Compound, Space group, Method, Remark, ΔH_mix relative to ZnGaAlS4 (I-4) and ZnGaAlO4 (I-4) [meV/atom]
ZnGaAlS2O2, C2, MS-PBEl, doubtful: it includes the strain energy of another functional's geometry, 71.82